DFT results

At the r2SCAN meta-GGA level, YIrIn$_5$ [P4/mmm] shows an ε$_1$ at 633 nm of 0.38 and an ε″(633 nm) of 25. According to r2SCAN meta-GGA, MgPd$_2$CuGa$_2$ [P$\bar{3}$m1] has an ε$_1$ at 633 nm of -5.7 and an ε″(633 nm) of 7.4. According to r2SCAN meta-GGA, Ir$_2$TiSn [I4/mmm] has an ε$_1$ at 633 nm of 19 and an ε″(633 nm) of 21. According to r2SCAN meta-GGA, CaLaPd$_5$Sb$_2$ [P4/mmm] has an ε$_1$ at 633 nm of -2.4 and an ε″(633 nm) of 14.